DFT results

Compound	Space group	Functional	r2SCAN band gap before spin-orbit correction [eV]
ordered In0.5Al0.5Cl2	Pnma	DFT (r2SCAN)	4.30